With r2SCAN + spin-orbit coupling, we obtain for C10H9I3N2 (P-1) a valence-band spin splitting of 0.00 meV, a valence-band linear Rashba/Dresselhaus spin-splitting coefficient of 0.00 eV Å, a conduction band spin-splitting energy of 0.00 meV and a linear spin-splitting coefficient of the conduction band of 0.00 eV Å.
With r2SCAN + spin-orbit coupling, we obtain for Mg3P2 (P42/nmc, No. 137) a valence-band spin splitting of 0.00 meV, a valence-band linear Rashba/Dresselhaus spin-splitting coefficient of 0.00 eV Å, a conduction band spin-splitting energy of 0.00 meV and a linear spin-splitting coefficient of the conduction band of 0.00 eV Å.
With r2SCAN + spin-orbit coupling, we obtain for C7H6BrN3O (P-1, No. 2) a valence-band spin splitting of 0.00 meV, a valence-band linear Rashba/Dresselhaus spin-splitting coefficient of 0.00 eV Å, a conduction band spin-splitting energy of 0.00 meV and a linear spin-splitting coefficient of the conduction band of 0.00 eV Å.
Calculations on Nb2SnBaO8 (C2/m, No. 12) with r2SCAN + spin-orbit coupling yield a valence-band spin splitting of 0.00 meV, a valence-band linear Rashba/Dresselhaus spin-splitting coefficient of 0.00 eV Å, a conduction band spin-splitting energy of 0.00 meV and a linear spin-splitting coefficient of the conduction band of 0.00 eV Å.
Calculations on kingite (Al3(PO4)2F3·7H2O) with r2SCAN + spin-orbit coupling yield a valence-band spin splitting of 0.00 meV, a valence-band linear Rashba/Dresselhaus spin-splitting coefficient of 0.00 eV Å, a conduction band spin-splitting energy of 0.00 meV and a linear spin-splitting coefficient of the conduction band of 0.00 eV Å.
With r2SCAN + spin-orbit coupling, we obtain for Al2Na2As3 (P21/c, No. 14) a valence-band spin splitting of 0.00 meV, a valence-band linear Rashba/Dresselhaus spin-splitting coefficient of 0.00 eV Å, a conduction band spin-splitting energy of 0.00 meV and a linear spin-splitting coefficient of the conduction band of 0.00 eV Å.
Calculations on C15H18O3S2 (Cc, No. 9) with r2SCAN + spin-orbit coupling yield a valence-band spin splitting of 0.00 meV and a conduction band spin-splitting energy of 0.00 meV.
Calculations on TaY3O7 (P-1, No. 2) with r2SCAN + spin-orbit coupling yield a valence-band spin splitting of 0.00 meV, a valence-band linear Rashba/Dresselhaus spin-splitting coefficient of 0.00 eV Å, a conduction band spin-splitting energy of 0.00 meV and a linear spin-splitting coefficient of the conduction band of 0.00 eV Å.
Calculations on PtGeS (P213, No. 198) with r2SCAN + spin-orbit coupling yield a valence-band spin splitting of 120 meV and a conduction band spin-splitting energy of 9 meV.
Calculations on La2SrTe4 (I-42d, No. 122) with r2SCAN + spin-orbit coupling yield a valence-band spin splitting of 0.00 meV, a conduction band spin-splitting energy of 0.00 meV and a linear spin-splitting coefficient of the conduction band of 0.06 eV Å.
With r2SCAN + spin-orbit coupling, we obtain for Nb5KO13 (Pbcm, No. 57) a valence-band spin splitting of 0.00 meV, a valence-band linear Rashba/Dresselhaus spin-splitting coefficient of 0.00 eV Å, a conduction band spin-splitting energy of 0.00 meV and a linear spin-splitting coefficient of the conduction band of 0.00 eV Å.
With r2SCAN + spin-orbit coupling, we obtain for C14H20O4 (P-1, No. 2) a valence-band spin splitting of 0.00 meV, a valence-band linear Rashba/Dresselhaus spin-splitting coefficient of 0.00 eV Å, a conduction band spin-splitting energy of 0.00 meV and a linear spin-splitting coefficient of the conduction band of 0.00 eV Å.